Calculated properties

crystal  symmetry  functional  result
HfCoSi  Cmcm  r²SCAN  cell volume (12 atoms) 170.6 Å³; volume per atom 14.22 Å³
MgGeTi2O6  R3, rhombohedral  PBEsol+U  unit cell volume (hexagonal axes, 30 atoms) 328.6 Å³
anatase TiO$_{2}$  I4$_{1}$/amd, tetragonal  GGA-PBE  conventional cell volume (Z = 4) 140.0 Å³; volume per atom 11.67 Å³
Al$_{2}$InB$_{3}$Sb$_{6}$  Cm, monoclinic  GGA-PBEsol  conventional cell volume (24 atoms) 577.1 Å³; volume per atom 24.05 Å³
Ga13N2  R-3m  GGA-PBEsol  volume of the conventional unit cell (hexagonal axes, Z = 3) 859.3 Å³; volume per atom 19.09 Å³
Zr$_{2}$Ta$_{2}$NbCo  C2/m, monoclinic  GGA-PBEsol  unit cell volume 217.6 Å³; number of formula units Z 2; volume per atom 18.13 Å³
KV$_{6}$Se$_{8}$  P1, triclinic  r²SCAN+rVV10  unit cell volume (Z = 1) 301.6 Å³
BiAtCl$_{4}$  C2/c, monoclinic  r²SCAN+rVV10  unit cell volume 944.2 Å³; number of formula units Z 4
K$_{2}$CuAgHf$_{2}$Se$_{6}$  Amm2, orthorhombic  rev-vdW-DF2  unit cell volume (24 atoms) 580.5 Å³
In$_{2}$SSe$_{2}$  P$\bar{3}$m1, trigonal  r²SCAN+D3(BJ)  unit-cell volume 124.2 Å³; number of atoms in the cell 5
Ga$_{3}$BNSb$_{3}$  Cm, monoclinic  r²SCAN+SOC  unit cell volume (Z = 2) 350.4 Å³; volume per atom 21.90 Å³
Na$_{3}$LiTe$_{2}$  P$\bar{4}$m2, tetragonal  MACE-MPA-0 (machine-learned potential)  conventional cell volume (6 atoms) 181.5 Å³
Zr5W  P-1  HSE  unit cell volume 132.0 Å³; number of formula units Z 1
Ti$_{2}$Mn$_{2}$Co$_{2}$GaAl  P$\bar{4}$m2, tetragonal  GGA-PBEsol  cell volume V 96.73 Å³; number of formula units Z 1
CdHgS$_{2}$  Pmn2$_{1}$, orthorhombic  Stillinger-Weber (force field)  unit cell volume 199.9 Å³; number of atoms in the cell 8
Ir$_{2}$Ag$_{3}$PtNi$_{2}$Al$_{8}$  Amm2, orthorhombic  r²SCAN  unit-cell volume (32 atoms) 450.2 Å³
CaSr$_{3}$Zn$_{2}$  P4mm, tetragonal  optB88-vdW  unit cell volume 207.3 Å³; number of formula units Z 1
Sn$_{4}$Pb$_{2}$S$_{3}$Te$_{3}$  P3m1, trigonal  PET-OMat-S (machine-learned potential)  unit cell volume 353.2 Å³; number of atoms in the cell 12
Mg7Si6PoF42  R-3  r²SCAN  volume of the unit cell (hexagonal axes, 168 atoms) 1945 Å³; volume per atom 11.58 Å³
Pt$_{2}$SSe$_{2}$Te  P3m1, trigonal  DFT-LDA  conventional cell volume 120.6 Å³; number of atoms in the cell 6; volume per atom 20.10 Å³
Cs$_{3}$AcI$_{6}$  R$\bar{3}$c, rhombohedral  GGA-PBE  volume of the unit cell (hexagonal axes, 60 atoms) 3632 Å³; volume per atom 60.53 Å³
Ba$_{2}$Ag$_{2}$Sn  C2/c, monoclinic  r²SCAN  unit-cell volume 619.4 Å³; number of formula units Z 4
HfRhCuZn  F222  GGA-PBEsol  conventional cell volume (16 atoms) 234.8 Å³; volume per atom 14.68 Å³
chalcopyrite ZnSnN2  I-42d  r²SCAN  cell volume V (16 atoms) 216.3 Å³; volume per atom 13.52 Å³
Nb$_{3}$Au  Cmmm, orthorhombic  PET-MAD-S 1.6 (machine-learned potential)  conventional cell volume 143.2 Å³; number of formula units Z 2
half-Heusler TiNiSn  -  GGA-PBEsol  unit-cell volume 202.2 Å³; number of formula units Z 4
Sc3Se  Cmcm  r²SCAN+D3(BJ)-ATM+SOC  cell volume 335.2 Å³; number of formula units Z 4
IrCu$_{2}$Al$_{3}$  P4/mmm, tetragonal  GGA-PBEsol  volume of the unit cell (Z = 1) 78.47 Å³; volume per atom 13.08 Å³
Pd$_{6}$Pt  C2/m, monoclinic  EAM (force field)  unit cell volume (14 atoms) 205.0 Å³; volume per atom 14.65 Å³
AgI  Cmme, orthorhombic  HSE06+D3(BJ)  cell volume V (Z = 4) 263.5 Å³
Sc4CoCu2Ga  R-3m  HSE  volume of the conventional unit cell (hexagonal axes, 24 atoms) 409.9 Å³; volume per atom 17.08 Å³
TiGe$_{3}$O$_{8}$  C2/m, monoclinic  MACE-MPA-0 (machine-learned potential)  cell volume V 238.7 Å³; number of atoms in the cell 24